Calculated properties

SevenNet-0 (machine-learned potential) predicts that trigonal La2 O6 Sc1 Y1 (space group P$\bar{3}$m1) has a volume of the unit cell of 165.1 Å³, a number of formula units Z of 1 and a volume per atom of 16.51 Å³.
PBEsol predicts that rhombohedral Al1 Nb1 W6 (space group R$\bar{3}$m) has a volume of the conventional unit cell (hexagonal axes) of 377.6 Å³ and a number of formula units Z of 3.